First-principles data

At the r²SCAN+U level, CaCuFeLaO6 in Pc, No. 7 shows an energy above the convex hull of 47 meV/atom, an electronic DOS g(EF) of 0.15 per eV per atom, an unrenormalized Sommerfeld coefficient γ0 of 3.5 mJ/(mol K²) and a crystallographic density Dx of 5.83 g/cm3.
At the r²SCAN level, Ba6RuAg in P-31c shows an energy above the convex hull of 84 meV/atom, a cohesive energy Ec of 2.66 eV/atom, an electronic DOS g(EF) of 0.67 per eV per atom, an unrenormalized Sommerfeld coefficient γ0 of 12.64 mJ/(mol K²) and a crystallographic density Dx of 4.23 g/cm3.
According to r²SCAN, barium copper arsenide (Ba3Cu4As4) in C2/m, No. 12 has an energy above the convex hull of 22 meV/atom, a cohesive energy Ec of 3.77 eV/atom, an electronic DOS g(EF) of 0.16 per eV per atom, an unrenormalized Sommerfeld coefficient γ0 of 4.1 mJ/(mol K²) and a crystallographic density Dx of 6.14 g/cm3.
According to r²SCAN, the Ti-Ta-Ru compound TiTa2Ru3 in P4/mmm, No. 123 has an energy above the convex hull of 53 meV/atom, a cohesive energy Ec of 7.10 eV/atom, an electronic DOS g(EF) of 0.81 per eV per atom, an unrenormalized Sommerfeld coefficient γ0 of 11.46 mJ/(mol K²), a crystallographic density Dx of 12.94 g/cm3 and a formation energy with SOC of -0.521 eV/atom.
According to r²SCAN, ordered TiGe0.5Si0.5 in Amm2, No. 38 has an energy above the convex hull of 34 meV/atom, a cohesive energy Ec of 5.17 eV/atom, an electronic DOS g(EF) of 0.31 per eV per atom, an unrenormalized Sommerfeld coefficient γ0 of 1.44 mJ/(mol K²) and a crystallographic density Dx of 5.32 g/cm3.
At the r²SCAN level, Ga3IrNiRhTi3 in P-6, No. 174 shows an energy above the convex hull of 0.0 meV/atom, a cohesive energy Ec of 5.20 eV/atom, an electronic DOS g(EF) of 0.19 per eV per atom, an unrenormalized Sommerfeld coefficient γ0 of 4.05 mJ/(mol K²), a crystallographic density Dx of 9.00 g/cm3 and a formation energy with SOC of -0.774 eV/atom.
According to r²SCAN, the Ba-Mg-Au-Sn compound BaMgAuSn2 in I-4m2, No. 119 has an energy above the convex hull of 54 meV/atom, a cohesive energy Ec of 3.35 eV/atom, an electronic DOS g(EF) of 0.25 per eV per atom, an unrenormalized Sommerfeld coefficient γ0 of 3.00 mJ/(mol K²), a crystallographic density Dx of 7.21 g/cm3 and a formation energy with SOC of -0.613 eV/atom.
At the r²SCAN level, CaLa2Zn2 in Cmcm shows an energy above the convex hull of 50 meV/atom, a cohesive energy Ec of 2.80 eV/atom, an electronic DOS g(EF) of 1.05 per eV per atom, an unrenormalized Sommerfeld coefficient γ0 of 12.35 mJ/(mol K²) and a crystallographic density Dx of 5.30 g/cm3.